{"formula": "Na₆ZnSb₂", "sg": "C2/m, no. 12", "xc": "PET-OMAD-S (machine-learned potential)", "unit-cell volume [Å³]": 499.6, "number of atoms in the cell": 18, "volume per atom [Å³]": 27.75}
{"formula": "HfRu₂Be", "sg": "Fm3̄m, no. 225", "xc": "r²SCAN", "volume of the conventional unit cell (Z = 4) [Å³]": 224.3}
{"formula": "TiNb₄Si₂Sb", "sg": "I4/mcm, no. 140", "xc": "r²SCAN", "unit cell volume [Å³]": 540.2, "number of formula units Z": 4}
{"formula": "VFeCoGa", "sg": "F4̄3m, no. 216", "xc": "MS1", "conventional cell volume (16 atoms) [Å³]": 184.8, "volume per atom [Å³]": 11.55}
{"formula": "BaMgZr₂O₆", "sg": "I4̄2m, no. 121", "xc": "PBEsol", "unit cell volume [Å³]": 262.7, "number of formula units Z": 2, "volume per atom [Å³]": 13.14}
{"formula": "Rb₂H₂S", "sg": "C2/c, no. 15", "xc": "WC", "unit-cell volume [Å³]": 452.9, "number of formula units Z": 4}
{"formula": "Gd₃Si₂B₂", "sg": "Immm, no. 71", "xc": "r²SCAN", "unit cell volume [Å³]": 249.9, "number of formula units Z": 2}
{"formula": "Sc2MgTl", "sg": "Fm-3m", "xc": "PET-OMat-S (machine-learned potential)", "volume of the conventional unit cell [Å³]": 365.8, "number of formula units Z": 4, "volume per atom [Å³]": 22.87}
{"formula": "C40 niobium disilicide", "sg": "P6₂22, no. 180", "xc": "PET-MAD-S 1.6 (machine-learned potential)", "unit cell volume [Å³]": 130.3, "number of atoms in the cell": 9}
{"formula": "ordered Zr₀.₅Ti₀.₅TaSi", "sg": "Amm2, no. 38", "xc": "PET-MAD-S 1.6 (machine-learned potential)", "volume of the conventional unit cell [Å³]": 201.9, "number of atoms in the cell": 12, "volume per atom [Å³]": 16.82}
{"formula": "AlB₃N₄", "sg": "Imm2, no. 44", "xc": "PBE+D3(BJ)", "unit cell volume [Å³]": 165.0, "number of formula units Z": 2}
{"formula": "ScInO3", "sg": "R32", "xc": "PBE", "volume of the unit cell (hexagonal axes, Z = 6) [Å³]": 380.9}
{"formula": "ZnSc₂SeS₃", "sg": "Cm, no. 8", "xc": "PBEsol", "cell volume V (Z = 2) [Å³]": 348.5}
{"formula": "La₃MnNi₈", "sg": "R3m, no. 160", "xc": "r²SCAN", "conventional cell volume (hexagonal axes, Z = 3) [Å³]": 550.8}
{"formula": "MgBi₂O₆", "sg": "P4₂/mnm, no. 136", "xc": "PBEsol", "unit cell volume (Z = 2) [Å³]": 230.8, "volume per atom [Å³]": 12.82}
{"formula": "YAuC", "sg": "C2/m, no. 12", "xc": "r²SCAN", "cell volume V [Å³]": 227.9, "number of atoms in the cell": 12, "volume per atom [Å³]": 18.99}